When ordered Ba₀.₅Sr₀.₅ZrO₃ [Fm3̄m] is calculated with PBE, the cell volume (40 atoms) is 593.8 Å³.

We ran r2SCAN on CsClO₄ [I4₁/amd] and found that its cell volume is 445.4 Å³ and its number of atoms in the cell is 24.

We ran r2SCAN on Be₂Cu₂GeO₅ [P2₁/m] and found that its cell volume is 362.0 Å³ and its number of formula units Z is 4.

We ran r2SCAN on Pd₄Mn [I4/m] and found that its cell volume (Z = 2) is 149.4 Å³.

We ran r2SCANh on InBiO₃ [R3c] and found that its cell volume (hexagonal axes) is 433.2 Å³ and its number of atoms in the cell is 30.

We ran r2SCAN on CaSrRb₂AsP [Pm] and found that its cell volume is 435.9 Å³, its number of formula units Z is 2 and its volume per atom is 36.33 Å³.

When CuCdCrF6 [P-31c] is calculated with PBE+U, the cell volume (18 atoms) is 246.2 Å³ and the volume per atom is 13.68 Å³.

We ran r2SCAN on PbTiO3 [Pcca] and found that its cell volume is 310.0 Å³ and its number of formula units Z is 4.